Simulation summary

LDA run on In4S3 [R-3m] finished: conventional cell volume (hexagonal axes, Z = 3) = 469.6 Å³
PBEsol run on Sn3N4 (tin nitride) [I-43d] finished: conventional cell volume = 409.3 Å³, number of formula units Z = 4, volume per atom = 14.62 Å³
SCAN run on CsCl-type BePd finished: conventional cell volume = 21.99 Å³, number of atoms in the cell = 2, volume per atom = 11.00 Å³
r2SCAN+D3(BJ) run on Cu2Si2S3O3 [Pmm2] finished: conventional cell volume = 158.3 Å³, number of formula units Z = 1, volume per atom = 15.83 Å³
OFR2 run on AuCs5O2Te [P4/mmm] finished: conventional cell volume (9 atoms) = 338.6 Å³
MACE-MPA-0 (machine-learned potential) run on Fe5Pd2Pt2 [C2/m] finished: conventional cell volume = 249.5 Å³, number of atoms in the cell = 18
r2SCAN run on Ni8Pt2FeMn5 [P-1] (remark: doubtful) finished: conventional cell volume = 198.2 Å³, number of atoms in the cell = 16, volume per atom = 12.39 Å³
TM run on WB4 [P63/mmc] finished: conventional cell volume (Z = 2) = 81.63 Å³
r2SCAN run on Co6MgP4 [P-6m2] finished: conventional cell volume (Z = 1) = 122.8 Å³
r2SCAN+U run on MoTaCa2O6 [P21/c] finished: conventional cell volume (20 atoms) = 245.2 Å³
PET-OMAD-S (machine-learned potential) run on InCu2Ni [P4/mmm] finished: conventional cell volume (Z = 1) = 52.72 Å³
EAM (force field) run on Al3PtCo2 [P3m1] (remark: doubtful: it relaxed to a cell whose proportions differ from the given one's by over 8%) finished: conventional cell volume (Z = 1) = 85.99 Å³
HSE06+D3 run on TeO2 (tellurium dioxide) [C2/c] finished: conventional cell volume (12 atoms) = 192.6 Å³
PBEsol run on PtCr3N [Pm-3m] finished: conventional cell volume (Z = 1) = 55.55 Å³
r2SCAN+rVV10 run on Cd5Hg3Pd5S3 [Pmmm] finished: conventional cell volume (16 atoms) = 299.7 Å³
optB86b-vdW run on AgLaSn [P4/nmm] finished: conventional cell volume = 160.6 Å³, number of formula units Z = 2, volume per atom = 26.76 Å³
MACE-MPA-0 (machine-learned potential) run on Pb2ZrTiO6 (PZT 50/50) [P4/mmm] finished: conventional cell volume (10 atoms) = 137.0 Å³
HSE06 run on Pb5STe4 [R3m] finished: conventional cell volume (hexagonal axes) = 1311 Å³, number of formula units Z = 3
PBE run on Ru2AsSi [Fm-3m] finished: conventional cell volume = 218.7 Å³, number of formula units Z = 4
SevenNet-l3i5 (machine-learned potential) run on HgNaCsTe2 [I-4m2] finished: conventional cell volume = 377.7 Å³, number of formula units Z = 2
PBE+D3(BJ) run on MoWSe3Te [P3m1] finished: conventional cell volume (6 atoms) = 124.6 Å³
MACE-MPA-0 (machine-learned potential) run on Y2O3 (yttrium oxide) [R-3c] finished: conventional cell volume (hexagonal axes) = 448.4 Å³, number of atoms in the cell = 30, volume per atom = 14.95 Å³
r2SCAN+SOC run on Pd2Ge [P4/nmm] finished: conventional cell volume (6 atoms) = 92.84 Å³
MEAM (force field) run on MnFe2Co3 [Cmmm] finished: conventional cell volume = 137.1 Å³, number of formula units Z = 2, volume per atom = 11.42 Å³
r2SCAN+rVV10 run on Al7LiAs6Se2 [Pmc21] finished: conventional cell volume (Z = 2) = 729.0 Å³
MACE-MPA-0 (machine-learned potential) run on TaNi3 [P21/m] finished: conventional cell volume (Z = 4) = 198.9 Å³
r2SCAN+rVV10 run on AgCsF5 [Ima2] finished: conventional cell volume (28 atoms) = 507.9 Å³
MACE-MPA-0 (machine-learned potential) run on ceria (CeO2) [Fm-3m] finished: conventional cell volume = 162.9 Å³, number of formula units Z = 4, volume per atom = 13.58 Å³
PBEsol run on NiHf3Si4 [Pm] finished: conventional cell volume (8 atoms) = 126.3 Å³, volume per atom = 15.78 Å³
MACE-MPA-0 (machine-learned potential) run on CoSi (cobalt monosilicide) [F-43m] finished: conventional cell volume = 135.1 Å³, number of formula units Z = 4
r2SCAN run on Ta2CuAl [P4/mmm] finished: conventional cell volume (4 atoms) = 62.64 Å³
PBE run on sigma-AlTa2 finished: conventional cell volume = 514.7 Å³, number of formula units Z = 10